DFT results

## tantalum germanide (TaGe) (No. 194)
MACE-MPA-0 (machine-learned potential) results
unit cell volume: 87.25 Å³
number of formula units Z: 2
volume per atom: 21.81 Å³

## scandium gallium titanium oxide (Sc₃Ga₄TiO₁₂) (No. 2)
r²SCAN results
unit cell volume: 465.2 Å³
number of atoms in the cell: 40
volume per atom: 11.63 Å³